At the r²SCAN+U, with Gd³⁺ and U = 5 eV level, CsGd2AgS4 (Cmcm) (U: 5, valence: 3) shows a highest filled 4f level in r2SCAN+U of -7.6 eV and a lowest-lying empty 4f level position calculated with r2SCAN + Hubbard U of 4.2 eV.